First-principles data

[DFT (r2SCAN)] NiPt (space group I41/amd), (001) surface, ending in NiPt over NiPt: direction-averaged surface stress (tensile positive) = 2.5 N/m
[DFT (r2SCAN)] TiAs (space group P63/mmc), (10-11) surface, ending in half a plane of As over As and Ti: direction-averaged surface stress (tensile positive) = 0.7 N/m
[r2SCAN+rVV10] Rb2SnAs2 (space group Ibam), (010) surface, ending in Rb over As: direction-averaged surface stress (tensile positive) = 0.3 N/m